Simulation summary

Calculations on FeV in Pm-3m, no. 221 (biaxially strained by -3% in the (001) plane) with PBEsol+DMFT yield a Sommerfeld coefficient γ of 21.34 mJ/(mol K²). With r²SCAN, we obtain for ZnIn2O4 in Pnma, no. 62 an isochoric heat capacity CV at T = 50 K of 26.6 J/(mol K), an isochoric heat capacity CV at T = 100 K of 63.0 J/(mol K), an isochoric heat capacity CV at T = 200 K of 114.1 J/(mol K), an isochoric heat capacity CV at T = 298 K of 139.3 J/(mol K), an isochoric heat capacity CV at T = 600 K of 163.8 J/(mol K) and an isochoric heat capacity CV at T = 1000 K of 170.8 J/(mol K). With r²SCAN, we obtain for IrCuZn2 in Cmmm, no. 65 a hull distance of 0.0 meV atom⁻¹, a cohesive energy per atom of 3.72 eV per atom, a total DOS at the Fermi energy of 0.24 per eV per atom, a bare electronic specific heat coefficient γ of 2.28 mJ/(mol K²), a ρ_calc of 12.22 g/cm³ and a formation energy E_f calculated with spin–orbit coupling (SOC) of -0.216 eV per atom. With r²SCAN, we obtain for MnAuSe2 in R-3m, no. 166 a hull distance of 54 meV atom⁻¹, a cohesive energy per atom of 3.41 eV per atom, a total DOS at the Fermi energy of 0.27 per eV per atom, a bare electronic specific heat coefficient γ of 2.56 mJ/(mol K²), a ρ_calc of 7.31 g/cm³ and a formation energy E_f calculated with spin–orbit coupling (SOC) of -0.470 eV per atom.